Calculated properties

r2SCAN+rVV10 gives a film of MoTe₂(001) [P2₁/m] on Ag₃PS₄(110) [Pmn2₁] (remark: this method failed a lab check: work of separation) an interfacial work of separation of 0.32 J/m².
r2SCAN+rVV10 predicts that a film of Bi₂OS₂(001) [P4/nmm] on MnSe(100) [Fm3̄m] has an interfacial work of separation of 0.844 J/m², a smallest cross-interface atomic separation of 2.68 Å and an interfacial dipole energy of -0.243 eV.
r2SCAN+rVV10 gives a film of ZnGa₂O₄(100) [Fd3̄m] on NdN(100) [Fm3̄m] an interfacial work of separation of 1.62 J/m² and a smallest cross-interface atomic separation of 1.90 Å.
r2SCAN+rVV10 gives P-3m1 SrMg2N2(0001) on R-3 Ba2BiSbO6(0001) an interfacial work of separation of 1.33 J/m², a smallest cross-interface atomic separation of 2.02 Å and an interfacial dipole energy of 0.939 eV.
r2SCAN+rVV10 gives a film of FePt(101) [P4/mmm] on ZrH₂(101) [I4/mmm] an interfacial work of separation of 2.83 J/m², a smallest cross-interface atomic separation of 1.93 Å and a contact potential difference Φ(FePt) − Φ(ZrH₂) of 0.95 eV.
r2SCAN+rVV10 predicts that Fm-3m TbAs(100) on P-4m2 HgCdTe2(001) [zincblende (100)] (remark: this method failed a lab check: work of separation) has an interfacial work of separation of 0.49 J/m².
r2SCAN+rVV10 gives a film of LaGaO₃(100) [Pnma] on BaTiO₃(010) [Amm2] an interfacial work of separation of 2.91 J/m², a smallest cross-interface atomic separation of 2.01 Å and an interfacial dipole energy of 0.251 eV.
r2SCAN+rVV10 predicts that V(110) on TaSi2(11−21) (C40 structure) (remark: this method failed its lab check) has an interfacial work of separation of 4.88 J/m², a work of adhesion (capped at twice the metal surface energy) of 4.88 J/m² and a contact angle θ of 48 °.
r2SCAN+rVV10 predicts that a film of AgScO₂(011̄2) [R3̄m] on BeO(112̄0) [P6₃mc] has an interfacial work of separation of 1.77 J/m², a smallest cross-interface atomic separation of 1.62 Å and an interfacial dipole energy of -0.842 eV.
r2SCAN+rVV10 gives Na(110) on PtSi(210) (MnP structure) an interfacial work of separation of 1.71 J/m², a work of adhesion (capped at twice the metal surface energy) of 0.53 J/m², a contact angle θ of 0 ° and a vertical distance across the interface of 1.70 Å.
r2SCAN+rVV10 gives Pm-3m Fe4N(111) on P63/mmc MoS2(0001) (remark: this method failed a lab check: work of separation) an interfacial work of separation of 1.35 J/m².
r2SCAN+rVV10 gives a film of BaF₂(110) [Fm3̄m] on BeO(112̄0) [P6₃mc] an interfacial work of separation of 0.533 J/m², a smallest cross-interface atomic separation of 1.59 Å and an interfacial dipole energy of -1.90 eV.